Calculated properties

Calculations on Ca3Cr2Si3O12 [Ia-3d] with r2SCAN+U yield a C11 of 310 GPa, a C12 of 86.6 GPa and a C44 of 86.0 GPa. In the lab, it shows a C11 of 304 GPa (uvarovite, garnet, single crystal, 298 K), a C12 of 91 GPa (uvarovite, garnet, single crystal, 298 K) and a C44 of 84 GPa (uvarovite, garnet, single crystal, 298 K).
With r2SCAN+rVV10, we obtain for monoclinic C14H15ClO2 [P21] a C11 of 15.0 GPa, a C12 of 5.5 GPa, a C13 of 6.6 GPa, a C22 of 19.8 GPa, a C23 of 8.2 GPa and a C33 of 18.0 GPa.
With DFT (r2SCAN), we obtain for Sc2Pd4Zn3 [C2/m] a C11 of 191 GPa, a C12 of 119 GPa, a C13 of 95.2 GPa, a C22 of 159 GPa, a C23 of 112 GPa and a C33 of 186 GPa.
With DFT (r2SCAN), we obtain for rhombohedral intermetallic Cu6Al [R-3] a C15 of -44.8 GPa.
Calculations on Zr5AgPb3 [P63/mcm] with DFT (r2SCAN) yield a C11 of 191 GPa, a C12 of 86.7 GPa, a C13 of 54.6 GPa, a C33 of 203 GPa and a C44 of 41.8 GPa.
With r2SCAN+rVV10, we obtain for monoclinic C12H14Cl2 [P21/c] a C11 of 19.4 GPa, a C12 of 3.7 GPa, a C13 of 8.0 GPa, a C22 of 27.6 GPa, a C23 of 13.4 GPa and a C33 of 21.2 GPa.
Calculations on MgNi6As3P [P-6m2] with DFT (r2SCAN) yield a C11 of 230 GPa, a C12 of 142 GPa, a C13 of 118 GPa, a C33 of 229 GPa and a C44 of 36.8 GPa.
With DFT (r2SCAN), we obtain for monoclinic NaHSeO4 (sodium hydrogen selenate) [P21/c] a C11 of 45.6 GPa, a C12 of 22.4 GPa, a C13 of 19.2 GPa, a C22 of 41.6 GPa, a C23 of 20.0 GPa and a C33 of 44.8 GPa.
Calculations on C12H20CuN12Na2O18 [P-1] with r2SCAN+rVV10 yield a C11 of 29.1 GPa, a C12 of 19.5 GPa, a C13 of 21.5 GPa, a C22 of 90.2 GPa, a C23 of 42.2 GPa and a C33 of 64.7 GPa.
Calculations on orthorhombic intermetallic Pd6Au5Al [Immm] with DFT (r2SCAN) yield a C11 of 223 GPa, a C12 of 159 GPa, a C13 of 105 GPa, a C22 of 178 GPa, a C23 of 168 GPa and a C33 of 224 GPa.
With DFT (r2SCAN), we obtain for orthorhombic CoC2N4H2 (cobalt hydrogencyanamide) [Pnnm] a C44 of 11.0 GPa, a C55 of 2.7 GPa and a C66 of 56.6 GPa.
With DFT (r2SCAN), we obtain for orthorhombic intermetallic SmPdGa [Pnma] a C11 of 122 GPa, a C12 of 63.3 GPa, a C13 of 76.2 GPa, a C22 of 158 GPa, a C23 of 95.6 GPa and a C33 of 137 GPa.
With DFT (r2SCAN), we obtain for orthorhombic SrMg2WN4 (strontium magnesium tungsten nitride) [Pmn21] a C44 of 33.8 GPa, a C55 of 66.6 GPa and a C66 of 67.9 GPa.
Calculations on BaLaAuSe3 [P21/m] with r2SCAN+rVV10 yield a C44 of 19.9 GPa, a C55 of 16.4 GPa, a C66 of 34.9 GPa, a C15 of -2.6 GPa, a C25 of -0.5 GPa and a C35 of -2.0 GPa.
With DFT (r2SCAN), we obtain for monoclinic intermetallic Ca2MgPt2Sn3 [Cm] a C44 of 63.5 GPa, a C55 of 41.1 GPa, a C66 of 35.3 GPa, a C15 of 2.7 GPa, a C25 of 5.4 GPa and a C35 of 1.8 GPa.
Calculations on ZrMnFeSi2 [I-4m2] with DFT (r2SCAN) yield a C11 of 189 GPa, a C12 of 127 GPa, a C13 of 82.1 GPa, a C33 of 264 GPa, a C44 of 101 GPa and a C66 of 129 GPa.
Calculations on tetragonal BaLa2Mn2O7 (barium lanthanum manganese oxide) [I4/mmm] with r2SCAN+U yield a C11 of 244 GPa, a C12 of 95.8 GPa, a C13 of 119 GPa, a C33 of 229 GPa, a C44 of 86.8 GPa and a C66 of 83.8 GPa.
Calculations on rhombohedral SrFeSn(PO4)3 [R-3] with r2SCAN+U yield a C11 of 93.7 GPa, a C12 of -6.6 GPa, a C13 of 48.5 GPa, a C33 of 191 GPa, a C44 of 58.1 GPa and a C14 of -6.8 GPa.
With DFT (r2SCAN), we obtain for RuIr5Ga6 [Immm] a C44 of 87.2 GPa, a C55 of 112 GPa and a C66 of 87.2 GPa.
Calculations on orthorhombic Au4InGeSb2 [Fmmm] with DFT (r2SCAN) yield a C11 of 111 GPa, a C12 of 103 GPa, a C13 of 50.4 GPa, a C22 of 113 GPa, a C23 of 49.9 GPa and a C33 of 151 GPa.
With DFT (r2SCAN), we obtain for tetragonal intermetallic PdCu4 [P42/m] a C11 of 221 GPa, a C12 of 126 GPa, a C13 of 153 GPa, a C33 of 201 GPa, a C44 of 81.0 GPa and a C66 of 61.8 GPa.
Calculations on monoclinic RhSi3P3 [P21] with DFT (r2SCAN) yield a C46 of -2.2 GPa.
Calculations on rhombohedral CdInPSe [R3m] with r2SCAN+rVV10 and r2SCAN yield a C11 of 99.1 GPa, a C12 of 44.6 GPa, a C13 of 40.3 GPa, a C33 of 109 GPa, a C44 of 19.6 GPa and a C14 of -8.5 GPa.
Calculations on monoclinic Ca6Se5 (calcium selenide) [C2/m] with r2SCAN+rVV10 yield a C11 of 86.8 GPa, a C12 of 23.2 GPa, a C13 of 27.9 GPa, a C22 of 86.6 GPa, a C23 of 27.9 GPa and a C33 of 81.8 GPa.
With DFT (r2SCAN), we obtain for Ti3Ru [Immm] a C44 of 88.9 GPa, a C55 of 85.1 GPa and a C66 of 58.1 GPa.
With DFT (r2SCAN), we obtain for tetragonal La2Cu4Ge3Si [P-4m2] a C11 of 168 GPa, a C12 of 59.6 GPa, a C13 of 80.0 GPa, a C33 of 155 GPa, a C44 of 61.9 GPa and a C66 of 50.7 GPa.
With DFT (r2SCAN), we obtain for rhombohedral intermetallic Y2MnRh3 [R-3m] a C11 of 213 GPa, a C12 of 76.1 GPa, a C13 of 96.3 GPa, a C33 of 238 GPa, a C44 of 32.0 GPa and a C14 of 8.5 GPa.
Calculations on triclinic TlMo2O2Cl7 [P-1] with r2SCAN+U+rVV10 yield a C44 of 13.0 GPa, a C55 of 11.2 GPa, a C66 of 5.9 GPa, a C14 of -3.1 GPa, a C15 of 0.7 GPa and a C16 of 0.6 GPa.
Calculations on orthorhombic RuSi2 (ruthenium silicide) [Cmce] with DFT (r2SCAN) yield a C44 of 115 GPa, a C55 of 130 GPa and a C66 of 139 GPa.
Calculations on monoclinic intermetallic Ba2Ca2Rh [C2/m] with r2SCAN+rVV10 yield a C11 of 21.6 GPa, a C12 of 11.8 GPa, a C13 of 5.2 GPa, a C22 of 30.1 GPa, a C23 of 12.6 GPa and a C33 of 26.4 GPa.
With DFT (r2SCAN), we obtain for Y3NiPt2Sn3 [P-62m] a C11 of 194 GPa, a C12 of 69.3 GPa, a C13 of 81.9 GPa, a C33 of 159 GPa and a C44 of 66.5 GPa.
With r2SCAN+rVV10, we obtain for triclinic SbBO3 [P-1] a C24 of 9.4 GPa, a C25 of 6.3 GPa, a C26 of -21.0 GPa, a C34 of -3.6 GPa, a C35 of -8.1 GPa and a C36 of -0.8 GPa.